Formula  Space group  Theory  Unit-cell volume [Å³]  Number of atoms in the cell  Volume per atom [Å³]
ordered MoS$_{0.25}$Te$_{1.75}$  P3m1, trigonal  r²SCAN+rVV10  295.1  12  24.59